Computed values

BaSr2LaPt [P4/mmm] by r2SCAN meta-GGA -> absorption of a small sphere in water (400 to 700 nm) 37 μm²/μm³, absorption of a small sphere in water (700 to 1350 nm) 8.4 μm²/μm³
Ta₃W₂V [P4/mmm] by HSE03 (remark: without LO-TO splitting) -> highest zone-center phonon frequency 229 cm-1
TlBi(SO4)2 [R-3] by r2SCAN shifted to the HSE06 gap+SOC -> refractive index at long wavelengths 1.85, electronic permittivity 3.43, refractive index at 589 nm 1.89, birefringence at long wavelengths 0.016, birefringence at 589 nm 0.017, Abbe number 27
AlGaTe₅ [I4̄] by r2SCAN meta-GGA -> static dielectric constant 20.3
BeGeAs₂ [I4̄2d] by a model fitted to full electron-phonon transport (PBEsol, on bands fitted to HSE06's, with spin-orbit coupling) -> best power factor with holes, as a mean over directions, by a model fitted to full matrix elements 33 μW/(cm K²)
BaPd₃In₂ [P6/mmm] by r2SCAN meta-GGA -> bulk modulus 87 GPa
BaAu₁₁In [C2/m] by r2SCAN meta-GGA -> formation energy -0.25 eV/atom
CsHg₂UI₆ [R3̄] by r2SCAN+U -> energy above hull 174 meV/atom, density 5.07 g/cm³
tantalum diarsenide [C2/m], electrons as charge carriers by HSE06+SOC -> Seebeck coefficient at 900 K (doping 1e+18 per cm³) -35 μV/K, Seebeck coefficient at 900 K (doping 1e+19 per cm³) -39 μV/K, Seebeck coefficient at 900 K (doping 1e+20 per cm³) -73 μV/K, Seebeck coefficient at 900 K (doping 1e+21 per cm³) -69 μV/K
BaSr3Zn [Pm-3m] by r2SCAN meta-GGA -> site moments (Ba) -0.15 μB, site moments (Zn) 0.20 μB
CuCrGeS4 [C2/m], neutral Ge vacancy, 28-atom cell, from the pure elements by HSE06 hybrid DFT (remark: doubtful: it includes the strain energy of another functional's geometry) -> formation energy 4.99 eV
K₃Np(PO₄)₂ [P2₁/m] by r2SCAN+U -> mean Bader basin volume (K) 18.1 Å³, mean Bader basin volume (Np) 18.3 Å³, mean Bader basin volume (P) 2.8 Å³, mean Bader basin volume (O) 15.5 Å³
amorphous Ga₁₁Te₈₉ (at.%) by r2SCAN+rVV10 (remark: a learned potential made the glass; its conductivities tend to be high) -> Cahill-Pohl minimum thermal conductivity at 300 K 0.23 W/(m K), Cahill-Pohl minimum thermal conductivity at high temperature 0.23 W/(m K), longitudinal speed of sound 2.18 km/s, transverse speed of sound 1.17 km/s
PbBe4SSe4 [I-4m2], on the lattice of CdBe4SSe4 by DFT (PBEsol) (remark: without LO-TO splitting) -> highest zone-center phonon frequency 596 cm-1
Hf₄CoNiP₂ [Pm] by r2SCAN meta-GGA -> elastic constant (C46) 8.9 GPa
Mg₄CdZnO₆ [C2/m] by DD-PBE0 -> calculated widest gap near the Fermi level 5.130 eV, calculated gap between filled and empty levels 5.130 eV